Computed values

We ran r2SCAN on Ti5WGa4 (P4/mmm) and found that its convex hull distance ΔE_hull is 74 meV atom⁻¹, its cohesive energy (E_coh) is 4.67 eV/atom, its DOS at E_F is 0.38 per eV per atom, its bare linear specific-heat coefficient γ_b is 9.0 mJ/(mol K²), its density is 7.42 g/cm³ and its energy of formation including the spin-orbit interaction is -0.390 eV/atom.

When YPtSi (I41md) is calculated with r2SCAN, the convex hull distance ΔE_hull is 13 meV atom⁻¹, the cohesive energy (E_coh) is 6.10 eV/atom, the DOS at E_F is 0.52 per eV per atom, the bare linear specific-heat coefficient γ_b is 3.66 mJ/(mol K²), the density is 8.62 g/cm³ and the energy of formation including the spin-orbit interaction is -1.275 eV/atom.

We ran r2SCAN on Mo2AsS2 (P21/m) and found that its convex hull distance ΔE_hull is 42 meV atom⁻¹, its cohesive energy (E_coh) is 4.68 eV/atom, its DOS at E_F is 0.32 per eV per atom, its bare linear specific-heat coefficient γ_b is 3.80 mJ/(mol K²) and its density is 6.37 g/cm³.

We ran r2SCAN on Ca6Zn2N (P21/c) and found that its convex hull distance ΔE_hull is 8 meV atom⁻¹, its cohesive energy (E_coh) is 2.65 eV/atom, its DOS at E_F is 0.65 per eV per atom, its bare linear specific-heat coefficient γ_b is 13.68 mJ/(mol K²) and its density is 2.54 g/cm³.

When K2AgNiBr6 (I4/m) is calculated with r²SCAN+U+rVV10, the convex hull distance ΔE_hull is 42 meV atom⁻¹, the DOS at E_F is 0.09 per eV per atom, the bare linear specific-heat coefficient γ_b is 2.2 mJ/(mol K²) and the density is 4.33 g/cm³.

We ran r²SCAN+rVV10 on Sr2Au2Bi (Cmmm) and found that its convex hull distance ΔE_hull is 11 meV atom⁻¹, its cohesive energy (E_coh) is 3.68 eV/atom, its DOS at E_F is 0.27 per eV per atom, its bare linear specific-heat coefficient γ_b is 3.20 mJ/(mol K²), its density is 9.27 g/cm³ and its energy of formation including the spin-orbit interaction is -0.856 eV/atom.

When La3AsS2 (Immm) is calculated with r²SCAN+rVV10, the convex hull distance ΔE_hull is 0.0 meV atom⁻¹, the cohesive energy (E_coh) is 5.93 eV/atom, the DOS at E_F is 0.43 per eV per atom, the bare linear specific-heat coefficient γ_b is 6.06 mJ/(mol K²) and the density is 5.77 g/cm³.

When Ni2MnSi (P4/mmm) is calculated with r2SCAN, the convex hull distance ΔE_hull is 112 meV atom⁻¹, the cohesive energy (E_coh) is 4.70 eV/atom, the DOS at E_F is 0.43 per eV per atom, the bare linear specific-heat coefficient γ_b is 4.00 mJ/(mol K²) and the density is 7.30 g/cm³.

When In11Te16 (P-4m2) is calculated with r²SCAN+rVV10, the convex hull distance ΔE_hull is 62 meV atom⁻¹, the cohesive energy (E_coh) is 2.92 eV/atom, the DOS at E_F is 0.16 per eV per atom, the bare linear specific-heat coefficient γ_b is 10.0 mJ/(mol K²), the density is 6.05 g/cm³ and the energy of formation including the spin-orbit interaction is -0.358 eV/atom.

We ran r2SCAN on ScZr3Mn8 (Cm) and found that its convex hull distance ΔE_hull is 27 meV atom⁻¹, its cohesive energy (E_coh) is 4.05 eV/atom, its DOS at E_F is 0.71 per eV per atom, its bare linear specific-heat coefficient γ_b is 20.2 mJ/(mol K²) and its density is 6.29 g/cm³.

We ran r2SCAN on CaSc4Zn5 (P4/mmm) and found that its convex hull distance ΔE_hull is 11 meV atom⁻¹, its cohesive energy (E_coh) is 2.92 eV/atom, its DOS at E_F is 0.69 per eV per atom, its bare linear specific-heat coefficient γ_b is 16.2 mJ/(mol K²) and its density is 4.67 g/cm³.

When AsP (C2/m) is calculated with r²SCAN+rVV10, the convex hull distance ΔE_hull is 56 meV atom⁻¹, the cohesive energy (E_coh) is 3.25 eV/atom, the DOS at E_F is 0.06 per eV per atom, the bare linear specific-heat coefficient γ_b is 0.26 mJ/(mol K²) and the density is 3.74 g/cm³.

When MnPdZnGa (F-43m) is calculated with r2SCAN, the convex hull distance ΔE_hull is 51 meV atom⁻¹, the cohesive energy (E_coh) is 3.28 eV/atom, the DOS at E_F is 0.34 per eV per atom, the bare linear specific-heat coefficient γ_b is 3.20 mJ/(mol K²) and the density is 8.59 g/cm³.

We ran r2SCAN on Y2Pd2Cu (Immm) and found that its convex hull distance ΔE_hull is 55 meV atom⁻¹, its cohesive energy (E_coh) is 4.76 eV/atom, its DOS at E_F is 0.49 per eV per atom, its bare linear specific-heat coefficient γ_b is 5.80 mJ/(mol K²) and its density is 7.49 g/cm³.

We ran r2SCAN on Hf6Si2B (P-62m) and found that its convex hull distance ΔE_hull is 58 meV atom⁻¹, its cohesive energy (E_coh) is 6.61 eV/atom, its DOS at E_F is 0.44 per eV per atom, its bare linear specific-heat coefficient γ_b is 9.36 mJ/(mol K²), its density is 11.77 g/cm³ and its energy of formation including the spin-orbit interaction is -0.649 eV/atom.

When Ca3Zn9Ge2 (Immm) is calculated with r2SCAN, the convex hull distance ΔE_hull is 140 meV atom⁻¹, the cohesive energy (E_coh) is 2.21 eV/atom, the DOS at E_F is 0.37 per eV per atom, the bare linear specific-heat coefficient γ_b is 12.3 mJ/(mol K²) and the density is 5.49 g/cm³.

When SrCo2N2 (Ibam) is calculated with r2SCAN, the convex hull distance ΔE_hull is 39 meV atom⁻¹, the cohesive energy (E_coh) is 4.52 eV/atom, the DOS at E_F is 0.20 per eV per atom, the bare linear specific-heat coefficient γ_b is 2.40 mJ/(mol K²) and the density is 5.17 g/cm³.

We ran r²SCAN+U on AgCuMnF6 (P42nm) and found that its convex hull distance ΔE_hull is 68 meV atom⁻¹, its DOS at E_F is 0.12 per eV per atom, its bare linear specific-heat coefficient γ_b is 2.61 mJ/(mol K²) and its density is 4.90 g/cm³.

We ran r2SCAN on Sr2Au2Pb (Cmmm) and found that its convex hull distance ΔE_hull is 0.0 meV atom⁻¹, its cohesive energy (E_coh) is 3.42 eV/atom, its DOS at E_F is 0.48 per eV per atom, its bare linear specific-heat coefficient γ_b is 5.60 mJ/(mol K²), its density is 9.01 g/cm³ and its energy of formation including the spin-orbit interaction is -0.771 eV/atom.

We ran r2SCAN on LaMg2Pd4Zn (R-3m) and found that its convex hull distance ΔE_hull is 92 meV atom⁻¹, its cohesive energy (E_coh) is 3.81 eV/atom, its DOS at E_F is 0.53 per eV per atom, its bare linear specific-heat coefficient γ_b is 10.00 mJ/(mol K²) and its density is 7.68 g/cm³.

When Fe3Sb (Fm-3m) is calculated with r2SCAN, the convex hull distance ΔE_hull is 150 meV atom⁻¹, the cohesive energy (E_coh) is 3.99 eV/atom, the DOS at E_F is 0.71 per eV per atom, the bare linear specific-heat coefficient γ_b is 6.72 mJ/(mol K²), the density is 8.88 g/cm³ and the energy of formation including the spin-orbit interaction is 0.153 eV/atom.

When Co3Pd (I4/mmm) is calculated with r2SCAN, the convex hull distance ΔE_hull is 65 meV atom⁻¹, the cohesive energy (E_coh) is 4.51 eV/atom, the DOS at E_F is 0.62 per eV per atom, the bare linear specific-heat coefficient γ_b is 5.84 mJ/(mol K²) and the density is 9.78 g/cm³.

When TaNbAs4 (Cm) is calculated with r2SCAN, the convex hull distance ΔE_hull is 0.0 meV atom⁻¹, the cohesive energy (E_coh) is 4.88 eV/atom, the DOS at E_F is 0.07 per eV per atom, the bare linear specific-heat coefficient γ_b is 0.96 mJ/(mol K²), the density is 8.75 g/cm³ and the energy of formation including the spin-orbit interaction is -0.572 eV/atom.

When Ca3Zn4Ge4 (Immm) is calculated with r2SCAN, the convex hull distance ΔE_hull is 21 meV atom⁻¹, the cohesive energy (E_coh) is 3.01 eV/atom, the DOS at E_F is 0.15 per eV per atom, the bare linear specific-heat coefficient γ_b is 4.0 mJ/(mol K²) and the density is 5.21 g/cm³.